First-principles data

* Cs2Zn3S4 in Ibam: r²SCAN+rVV10 unit cell volume (36 atoms) 902.5 Å³
* LiIrO4 in P2_1/c: DFT-r2SCAN unit cell volume (12 atoms) 125.2 Å³
* TaMoN2 in R-3m: SevenNet-0 (machine-learned potential) (remark: doubtful: it relaxed to a cell whose proportions differ from the given one's by over 8%) unit cell volume (hexagonal axes, Z = 3) 122.1 Å³, volume per atom 10.18 Å³
* KAgCuCl5 in C2/c: r²SCAN+U+rVV10 unit cell volume (Z = 4) 802.6 Å³
* Pt2NiCu5 in R3m: DFT-r2SCAN unit cell volume (hexagonal axes) 303.2 Å³, number of atoms in the cell 24
* HfVO4 in P-4m2: DFT-PBE unit cell volume 62.46 Å³, number of formula units Z 1
* Ti2V in P-3m1: OFR2 unit cell volume (3 atoms) 46.54 Å³
* MoCoRh5Pb in Pmmm: DFT-HSE06 unit cell volume (8 atoms) 113.9 Å³
* Mo3Ni2 in C2/m: EAM (force field) unit cell volume (10 atoms) 143.1 Å³
* YbReB4 in Cmmm: DFT-r2SCAN unit cell volume (Z = 4) 242.9 Å³
* BaAgZnO3 in Cmcm: DFT-r2SCAN unit cell volume (48 atoms) 786.7 Å³
* Be7TaO9F in P222_1: DFT-r2SCAN unit cell volume (36 atoms) 289.4 Å³
* B2Al4P5As in P3m1: DFT-r2SCAN unit cell volume 216.0 Å³, number of atoms in the cell 12
* Zr2VCo3Si3 in Amm2: DFT-PBE unit cell volume 249.2 Å³, number of atoms in the cell 18
* Pd2AgZn in P4/mmm: PET-OMat-S (machine-learned potential) unit cell volume 62.02 Å³, number of formula units Z 1, volume per atom 15.50 Å³
* Ge2S3H2 in R-3: rev-vdW-DF2 unit cell volume (hexagonal axes, 84 atoms) 1720 Å³
* Co2B in I4/mcm: DFT-r2SCAN unit cell volume (Z = 4) 103.1 Å³
* CdZn2Bi2 in P-3m1: DFT-PBEsol unit cell volume 126.4 Å³, number of atoms in the cell 5
* LiZrTe2 in P-3m1: r²SCAN+D4 unit cell volume (Z = 1) 99.28 Å³, volume per atom 24.82 Å³
* PtCuBe2 in I4/mmm: DFT-r2SCAN unit cell volume 170.1 Å³, number of formula units Z 4, volume per atom 10.63 Å³
* YGaSi2 in P4/mmm: DFT-PBEsol unit cell volume 70.92 Å³, number of formula units Z 1
* BaHgAsH in P4/nmm: DFT-PBEsol unit cell volume 172.9 Å³, number of formula units Z 2, volume per atom 21.61 Å³
* Cd2SeS in P-4m2: DFT-PBEsol unit cell volume 106.1 Å³, number of formula units Z 1
* TiCr2Si6 in C222: MACE-MPA-0 (machine-learned potential) unit cell volume 226.6 Å³, number of atoms in the cell 18